Calculated properties

Formula; Space group; Functional; Result
Cu5MgZn4; P4/mmm; DFT-r2SCAN; "avg. Bader charge (Mg) 1.56 e; avg. Bader charge (Cu) -0.43 e; avg. Bader charge (Zn) 0.15 e"
Ge2Rh3Zr; P63/mmc; DFT-r2SCAN; "avg. Bader charge (Zr) 1.79 e; avg. Bader charge (Rh) -0.74 e; avg. Bader charge (Ge) 0.21 e"
Au6Rb4S2Se3; P31m; r²SCAN+rVV10; "avg. Bader charge (Rb) 0.82 e; avg. Bader charge (Au) -0.08 e; avg. Bader charge (Se) -0.59 e; avg. Bader charge (S) -0.51 e"
AgMgYZn; F-43m; DFT-r2SCAN; "avg. Bader charge (Y) 1.55 e; avg. Bader charge (Mg) 1.49 e; avg. Bader charge (Ag) -1.68 e; avg. Bader charge (Zn) -1.36 e"
BaAg2MnV2O8; P-3; r²SCAN+U; "avg. Bader charge (Ag) 0.68 e; avg. Bader charge (Ba) 1.66 e; avg. Bader charge (Mn) 1.64 e; avg. Bader charge (V) 2.23 e; avg. Bader charge (O) -1.14 e"
Ni5Pt2V2; P-1; DFT-r2SCAN; "avg. Bader charge (V) 1.19 e; avg. Bader charge (Ni) -0.12 e; avg. Bader charge (Pt) -0.88 e"
N3Ta2V4Zn3; C2/c; DFT-r2SCAN; "avg. Bader charge (Ta) 1.16 e; avg. Bader charge (V) 1.14 e; avg. Bader charge (Zn) -0.56 e; avg. Bader charge (N) -1.74 e"
GePtZn; F-43m; DFT-r2SCAN; "avg. Bader charge (Pt) -1.11 e; avg. Bader charge (Zn) 0.62 e; avg. Bader charge (Ge) 0.49 e"
F6In2NaSc; R3m; DFT-r2SCAN; "avg. Bader charge (Na) 0.91 e; avg. Bader charge (Sc) 2.23 e; avg. Bader charge (In) 0.92 e; avg. Bader charge (F) -0.83 e"
Ti6MoIn5; C2/m; DFT-r2SCAN; "avg. Bader charge (Ti) 0.95 e; avg. Bader charge (Mo) -1.19 e; avg. Bader charge (In) -0.90 e"
Fr2CuI4; P21/m; r²SCAN+rVV10; "avg. Bader charge (Fr) 0.82 e; avg. Bader charge (Cu) 0.49 e; avg. Bader charge (I) -0.53 e"
CoPt9Zn2; P4/mmm; DFT-r2SCAN; "avg. Bader charge (Co) 0.79 e; avg. Bader charge (Pt) -0.27 e; avg. Bader charge (Zn) 0.81 e"
C14H13BrN2O2S; P-1; r²SCAN+rVV10; "avg. Bader charge (C) 0.01 e; avg. Bader charge (H) 0.10 e; avg. Bader charge (O) -1.38 e; avg. Bader charge (N) -0.88 e; avg. Bader charge (S) 3.15 e; avg. Bader charge (Br) -0.09 e"
Ge4InRhY4; C2/m; DFT-r2SCAN; "avg. Bader charge (Y) 1.59 e; avg. Bader charge (Rh) -1.03 e; avg. Bader charge (In) -0.45 e; avg. Bader charge (Ge) -1.22 e"
BiRb2Te4Y; P2/m; r²SCAN+rVV10; "avg. Bader charge (Rb) 0.77 e; avg. Bader charge (Y) 1.89 e; avg. Bader charge (Bi) 0.91 e; avg. Bader charge (Te) -1.09 e"
Al2Au4CuZn; R-3m; DFT-r2SCAN; "avg. Bader charge (Cu) 0.31 e; avg. Bader charge (Au) -1.18 e; avg. Bader charge (Zn) 0.61 e; avg. Bader charge (Al) 1.89 e"